{"formula": "NaW2O2Cl6", "sg": "Imm2", "xc": "r²SCAN+U+rVV10", "unit cell volume (Z = 2) [Å³]": 465.5}
{"formula": "TiCr3", "sg": "Immm", "xc": "SevenNet-0 (machine-learned potential)", "remark": "doubtful: it relaxed to a cell whose proportions differ from the given one's by over 8%", "unit cell volume [Å³]": 101.8, "number of atoms in the cell": 8, "volume per atom [Å³]": 12.72}
{"formula": "La2TiScO6", "sg": "P4/mmm", "xc": "PBEsol", "unit cell volume (Z = 1) [Å³]": 124.8}
{"formula": "CaZnOS", "sg": "P63mc", "xc": "r²SCANh", "unit cell volume [Å³]": 138.7, "number of atoms in the cell": 8, "volume per atom [Å³]": 17.34}
{"formula": "MgZn2O3", "sg": "P3m1", "xc": "rigid-ion Morse (force field)", "unit cell volume [Å³]": 70.82, "number of formula units Z": 1}
{"formula": "Hg3S2Te", "sg": "I-4m2", "xc": "PBEsol", "unit cell volume [Å³]": 340.9, "number of atoms in the cell": 12}
{"formula": "TaNiSi2", "sg": "Pmn2_1", "xc": "MACE-MPA-0 (machine-learned potential)", "unit cell volume (Z = 2) [Å³]": 104.4}
{"formula": "Na2MoO2S2", "sg": "C2/c", "xc": "HSE06", "remark": "doubtful: it relaxed to a cell whose proportions differ from the given one's by over 8%", "unit cell volume [Å³]": 609.3, "number of formula units Z": 4, "volume per atom [Å³]": 21.76}
{"formula": "NaLiZn2Ga2Si6S6", "sg": "C2/m", "xc": "r²SCAN+rVV10", "unit cell volume [Å³]": 1480, "number of formula units Z": 4}
{"formula": "Ti8CN3", "sg": "C222", "xc": "LDA", "unit cell volume (Z = 2) [Å³]": 294.2}
{"formula": "NaTlNpCl6", "sg": "P-31c", "xc": "r²SCAN+rVV10", "unit cell volume (Z = 2) [Å³]": 560.5}
{"formula": "CsK5S6", "sg": "Amm2", "xc": "PBEsol", "unit cell volume (Z = 2) [Å³]": 745.2}
{"formula": "GaAg3", "sg": "Pm-3m", "xc": "OFR2", "unit cell volume [Å³]": 65.84, "number of formula units Z": 1}
{"formula": "CuSn4", "sg": "Ccce", "xc": "PBEsol", "unit cell volume (20 atoms) [Å³]": 466.8, "volume per atom [Å³]": 23.34}
{"formula": "rock-salt BaTe", "sg": "Fm-3m", "xc": "r2SCAN", "unit cell volume [Å³]": 352.3, "number of atoms in the cell": 8}
{"formula": "AlInN2", "sg": "P3m1", "xc": "PET-OMAD-S (machine-learned potential)", "unit cell volume [Å³]": 51.68, "number of atoms in the cell": 4}